{"compound": "CaN2", "space_group": "I4/mmm", "method": "PBEsol", "lowest Γ-point phonon frequency excluding acoustic modes (imaginary reported as negative) [cm⁻¹]": 275.6, "average linear thermal expansion coefficient at 300 K [ppm/°C]": 18.84, "CTE perpendicular to c at 300 K [ppm/°C]": 23.87, "linear thermal expansivity along c at 300 K [ppm/°C]": 8.788, "Grüneisen parameter at 300 K": 1.841, "constant-pressure heat capacity (Cp) at 300 K [J/(mol K)]": 61.74}
{"compound": "TiIrCuAl₆", "space_group": "P4mm", "method": "PBEsol+DMFT", "electronic specific heat coefficient [mJ/(mol K²)]": 8.658}